[MACE-MPA-0 (machine-learned potential)] Hg1 N3 Na1 O6 (R3, No. 146): cell volume (hexagonal axes) = 539.5 Å³, number of formula units Z = 3
[PBEsol] β-tin Ge (I41/amd): cell volume (4 atoms) = 73.45 Å³, volume per atom = 18.36 Å³
[PBEsol] Ag1 Br6 Ca2 Li1 (R3, No. 146): cell volume (hexagonal axes, 30 atoms) = 832.1 Å³
[r2SCAN+rVV10] Ba3 H3 P1 (Pm3̄m, No. 221): cell volume (Z = 1) = 232.3 Å³, volume per atom = 33.19 Å³
[r2SCAN] O13 Sc2 Zr5 (P1, No. 1): cell volume (Z = 2) = 458.4 Å³
[MACE-MPA-0 (machine-learned potential)] O7 Sc2 Ti2 (Fd3̄m, No. 227): cell volume = 959.3 Å³, number of atoms in the cell = 88
[r2SCAN] wurtzite cadmium(II) selenide: cell volume = 115.5 Å³, number of formula units Z = 2
[r2SCAN] MoReOs8 (Amm2): cell volume (Z = 2) = 284.4 Å³
[TPSS] aluminium (Al): cell volume = 64.43 Å³, number of atoms in the cell = 4
[r2SCAN+U] Li1 Mn3 O4 (Cmmm, No. 65): cell volume (16 atoms) = 162.4 Å³, volume per atom = 10.15 Å³
[MACE-MPA-0 (machine-learned potential)] Al1 C2 Nb1 (P6̄m2, No. 187): cell volume = 50.43 Å³, number of atoms in the cell = 4
[HSE06] Hf1 Ru1 Ti4 (P4/mmm, No. 123): cell volume = 102.7 Å³, number of atoms in the cell = 6
[r2SCAN] Cr1 O8 S2 Tl1 (P3̄, No. 147): cell volume = 166.7 Å³, number of formula units Z = 1
[MACE-MPA-0 (machine-learned potential)] Heusler AuCuZn₂ (Fm3̄m, No. 225): cell volume = 235.7 Å³, number of formula units Z = 4
[MS-B86bl] C2 Cu1 Ge1 Mo4 (P6̄m2, No. 187): cell volume (8 atoms) = 103.9 Å³, volume per atom = 12.99 Å³
[HSE06] ordered Ba₀.₅Ca₀.₅As (P6̄m2, No. 187): cell volume = 126.0 Å³, number of atoms in the cell = 4